DFT results

Formula, Symmetry, Method, Remark, Result
Ir3CuZn4, Pmmm, GGA-PBEsol, doubtful: it relaxed to a cell whose proportions differ from the given one's by over 8%, volume of the conventional unit cell 104.9 Å³; number of formula units Z 1; volume per atom 13.12 Å³
Cd2Zn3Te5, I-4m2, rVV10, -, volume of the conventional unit cell (20 atoms) 648.3 Å³
PbSnBeSe3, P21/m, HSE, -, volume of the conventional unit cell (12 atoms) 334.1 Å³
Li4Al4Si3, Immm, GGA-PBEsol, -, volume of the conventional unit cell (22 atoms) 345.8 Å³
Mg2PCl, Pmc21, r²SCAN, -, volume of the conventional unit cell (Z = 2) 196.2 Å³; volume per atom 24.52 Å³
HfV2, I4/mmm, HSE, -, volume of the conventional unit cell 97.73 Å³; number of formula units Z 2; volume per atom 16.29 Å³
ZnBeS2, R3m, r²SCAN, -, "volume of the conventional unit cell (hexagonal axes, Z = 3) 203.8 Å³; volume per atom 16.98 Å³"
V7Ru, I4/mmm, r²SCAN, -, volume of the conventional unit cell 210.6 Å³; number of atoms in the cell 16
PbCd2S3, P3m1, N12, -, volume of the conventional unit cell 332.9 Å³; number of atoms in the cell 12
fcc elemental lithium, -, MEAM (force field), -, volume of the conventional unit cell (4 atoms) 85.02 Å³
MgRu3Os3Al2Si7, P-1, r2SCAN+rVV10, -, volume of the conventional unit cell (Z = 2) 448.6 Å³
Ni11NbO8(BO3)4, C2/c, r2SCAN+U, -, volume of the conventional unit cell (Z = 4) 1361 Å³
KCl3, P21/c, r2SCAN+rVV10, -, volume of the conventional unit cell 221.9 Å³; number of formula units Z 2
RhBiSb, P21/c, rev-vdW-DF2, -, volume of the conventional unit cell (12 atoms) 283.8 Å³
RbHf4N5, R-3m, r2SCAN+rVV10, -, volume of the conventional unit cell (hexagonal axes) 394.5 Å³; number of atoms in the cell 30
Ca2MgTe3, P-3m1, SCAN, -, volume of the conventional unit cell 181.8 Å³; number of atoms in the cell 6
KFe2As2, I4/mmm, CHGNet 0.3.0 (machine-learned potential), -, volume of the conventional unit cell 203.2 Å³; number of atoms in the cell 10
Hf2ZrSiO8, Cmmm, r²SCAN, -, volume of the conventional unit cell 270.2 Å³; number of formula units Z 2
BeSi2O5, Ccc2, r²SCAN, -, volume of the conventional unit cell 369.9 Å³; number of formula units Z 4; volume per atom 11.56 Å³
Si3Ge2C3, Fmm2, PET-OMAD-S (machine-learned potential), -, volume of the conventional unit cell 421.0 Å³; number of formula units Z 4; volume per atom 13.16 Å³
CaIn3Ga, C2/m, r²SCAN, -, volume of the conventional unit cell (20 atoms) 501.0 Å³
Zn2GaPN4, I-4, r²SCAN, -, volume of the conventional unit cell 169.6 Å³; number of formula units Z 2
Ge7Si, P3m1, GFN1-xTB (tight binding), -, volume of the conventional unit cell 192.2 Å³; number of atoms in the cell 8
cubic disilver oxide, Pn-3m, GGA-PBEsol, -, volume of the conventional unit cell 104.1 Å³; number of atoms in the cell 6
EuCd, Pnma, PET-OMat-S (machine-learned potential), -, volume of the conventional unit cell (Z = 4) 259.0 Å³; volume per atom 32.37 Å³
zinc-blende gallium bismide, -, PBE+D3(BJ), -, volume of the conventional unit cell 256.1 Å³; number of atoms in the cell 8; volume per atom 32.01 Å³
ZnHfBi, P4/nmm, PET-OMAD-S (machine-learned potential), -, volume of the conventional unit cell 130.6 Å³; number of formula units Z 2
In2MnHf2S6, C2/m, r²SCAN, -, volume of the conventional unit cell (22 atoms) 527.0 Å³
tetragonal lanthanum orthoniobate, -, GGA-PBEsol, -, volume of the conventional unit cell 332.2 Å³; number of formula units Z 4
Ga3AlNAs3, Pm, GFN1-xTB (tight binding), -, volume of the conventional unit cell 162.3 Å³; number of atoms in the cell 8
K3Mn2Sb2As2, P4mm, GGA-PBE, -, volume of the conventional unit cell 296.6 Å³; number of formula units Z 1
GeSi3O8, C2/m, GGA-PBE, -, volume of the conventional unit cell 204.6 Å³; number of formula units Z 2